Simulation summary

formula & space group & method & unit cell volume (8 atoms) [Å³] \\
\hline
ZrMgAg2SeS3 & Pm, No. 6 & PET-MAD-S 1.6 (machine-learned potential) & 172.2 \\